We ran r2SCAN on Ti2Fe3P2 (R3m) and found that its cell volume V (hexagonal axes, 21 atoms) is 249.4 Å³.
When NbWRuC (P-6m2) is calculated with PBEsol, the cell volume V (8 atoms) is 104.9 Å³.
We ran SCAN on NiAs-type magnesium telluride and found that its cell volume V is 104.5 Å³ and its number of formula units Z is 2.
We ran PBEsol on La2CdS4 (Fd-3m) and found that its cell volume V (Z = 8) is 1566 Å³.
We ran r2SCAN on hexagonal strontium nickelate and found that its cell volume V (Z = 2) is 118.6 Å³.
We ran PBEsol on Ga3Al2N4P (Cm) and found that its cell volume V (Z = 2) is 247.7 Å³ and its volume per atom is 12.38 Å³.
When SiGe (Cm) is calculated with r2SCAN, the cell volume V is 257.6 Å³ and the number of formula units Z is 6.
When V6Ru7 (R-3m) is calculated with PET-OMat-S (machine-learned potential), the cell volume V (hexagonal axes, 39 atoms) is 532.2 Å³.
When Rb2GeBr6 (P6_3mc) is calculated with r2SCAN+rVV10, the cell volume V (18 atoms) is 561.4 Å³ and the volume per atom is 31.19 Å³.
We ran LDA on SnSi4C3Ge2 (P3m1) and found that its cell volume V is 141.7 Å³ and its number of atoms in the cell is 10.
When TaMoN (R3m) is calculated with r2SCAN, the cell volume V (hexagonal axes) is 113.9 Å³ and the number of formula units Z is 3.
When Na3LiMnO3 (Cc) is calculated with PBE+U, the cell volume V (Z = 4) is 486.4 Å³.
When cubic antiperovskite La3AlN is calculated with r2SCAN, the cell volume V (5 atoms) is 132.8 Å³.
When LaAgPb (P6_3mc) is calculated with PET-MAD-S 1.6 (machine-learned potential), the cell volume V (6 atoms) is 165.2 Å³ and the volume per atom is 27.53 Å³.
We ran r2SCAN+rVV10 on Na2Pb3NpS6 (C2/m) and found that its cell volume V (Z = 2) is 587.8 Å³.
We ran WC on BaMgZn2 (Amm2) and found that its cell volume V (8 atoms) is 202.1 Å³.
When α-tungsten trioxide (P4/nmm) is calculated with LAK, the cell volume V is 113.4 Å³ and the number of formula units Z is 2.
We ran PBEsol on CoPd3GeSi3 (Pm) and found that its cell volume V (Z = 1) is 112.9 Å³ and its volume per atom is 14.11 Å³.
We ran LDA on chromium (Cr) (Im-3m) and found that its cell volume V (2 atoms) is 21.58 Å³.
When Ag4Zn2Ga5 (C2/m) is calculated with PBEsol, the cell volume V (Z = 2) is 358.7 Å³.
When TaNbC2 (P-6) is calculated with MACE-MPA-0 (machine-learned potential), the cell volume V is 150.1 Å³ and the number of formula units Z is 3.
When WMoS2Te2 (P3m1) is calculated with rev-vdW-DF2, the cell volume V is 128.9 Å³ and the number of formula units Z is 1.
We ran r2SCAN on NaCd2AlSe3S (Cm) and found that its cell volume V (Z = 2) is 426.3 Å³.
We ran r2SCAN on Ba2CuInS4 (P21/m) and found that its cell volume V (16 atoms) is 417.8 Å³ and its volume per atom is 26.11 Å³.
When La2LuSnN (P4/mmm) is calculated with PBEsol, the cell volume V is 119.7 Å³, the number of formula units Z is 1 and the volume per atom is 23.94 Å³.
When HfAsBi (P4/nmm) is calculated with HSE06, the cell volume V is 142.4 Å³ and the number of atoms in the cell is 6.
We ran PET-OMat-S (machine-learned potential) on TiRuIrAl (F-43m) and found that its cell volume V (Z = 4) is 226.7 Å³.
When RbLiHgF6 (P312) is calculated with HSE06, the cell volume V is 159.3 Å³ and the number of formula units Z is 1.
We ran LDA+SOC on Ca3AsSb (Pm-3m) and found that its cell volume V is 153.8 Å³ and its number of atoms in the cell is 5.
When Ba8InSn2 (C2/m) is calculated with r2SCAN, the cell volume V is 1039 Å³ and the number of formula units Z is 2.
When NiAl4 (I4/mmm) is calculated with PBEsol, the cell volume V (Z = 2) is 144.5 Å³.
We ran r2SCAN on Co3Cu2Be2Al2 (I4mm) and found that its cell volume V (Z = 2) is 186.7 Å³.